Simulation summary

When MgHg2SeTe2 (P3m1) is calculated with PET-OMat-S (machine-learned potential), the formation energy is -0.4 eV per atom. We ran r²SCAN on MgAl2Te4 (Ama2) and found that its formation energy is -0.7 eV per atom.